First-principles data

According to r2SCAN, Sc2WB6 (P6/mmm) has a frequency of the lowest Γ-point optical mode (negative values denote imaginary frequencies) of 222.7 1/cm, a linear CTE α_avg (300 K) of 5.583 ppm/°C, a thermodynamic Grüneisen parameter γth at 300 K of 1.487, a constant-pressure heat capacity at 300 K of 139.32 J/(mol K) and an entropy at 298.15 K of 103.86 J/(mol K).